Compound	Symmetry	Method	Real part ε1 of the complex permittivity for 633 nm light	Optical dielectric constant (imaginary part, 633 nm)
Os1 Re1 Ti2	#225	DFT (r2SCAN)	15	27